DFT results

## ordered AlSb0.25As0.75 (P2_1)
PBEsol results
cell volume (16 atoms): 354.6 Å³
volume per atom: 22.16 Å³

## Mn4Si3 (P2/m)
r2SCAN results
cell volume: 954.0 Å³
number of atoms in the cell: 77
volume per atom: 12.39 Å³

## Sc2AuAg (P4/mmm)
MACE-MPA-0 (machine-learned potential) results
cell volume (4 atoms): 80.52 Å³

## ordered Mg0.5Cd0.5Te (R3m)
PBEsol results
cell volume (hexagonal axes, 12 atoms): 405.1 Å³
volume per atom: 33.76 Å³

## KAgF2 (P6_3/mmc)
r2SCAN+D3(BJ) results
cell volume: 128.8 Å³
number of formula units Z: 2

## Zr3PtSe8 (P-3m1)
r2SCAN+D3(BJ) results
cell volume (12 atoms): 293.1 Å³

## Li2TaNbO6 (Pmm2)
SevenNet-l3i5 (machine-learned potential) results
cell volume: 129.4 Å³
number of atoms in the cell: 10

## BaPt2Cu4 (I4/mmm)
MACE-MPA-0 (machine-learned potential) results
cell volume: 237.1 Å³
number of formula units Z: 2

## BaZnF4 (barium zinc fluoride) (Cmc2_1)
SCAN results
cell volume: 351.4 Å³
number of atoms in the cell: 24

## orthorhombic nickel germanide (Pnma)
PBE results
cell volume (Z = 4): 109.9 Å³

## BePN2 (Aea2)
r2SCAN results
cell volume: 291.2 Å³
number of atoms in the cell: 32
volume per atom: 9.100 Å³

## ScTiAl6 (P-6m2)
HSE06 results
cell volume: 131.0 Å³
number of formula units Z: 1

## BaSrO2 (P-6m2)
PBEsol results
cell volume: 72.86 Å³
number of formula units Z: 1

## MnGa6 (Cmcm)
PBEsol results
cell volume: 428.4 Å³
number of atoms in the cell: 28

## CsKCo2O4 (P4mm)
r2SCAN+U results
cell volume: 131.2 Å³
number of atoms in the cell: 8
volume per atom: 16.40 Å³

## MnFeNi2 (I-4m2)
PBE results
cell volume (8 atoms): 94.50 Å³